Ca3Pt2Al2 (Pbcm, No. 57) | r²SCAN | plasma frequency: 2.15 eV | rms Fermi velocity: 3.14 ×10⁵ m/s | resistivity times mean free path: 36.9 ×10⁻¹⁶ Ω m² | lowest plasma frequency: 1.46 eV | highest plasma frequency: 2.83 eV | resistivity times mean free path along best axis: 24.0 ×10⁻¹⁶ Ω m²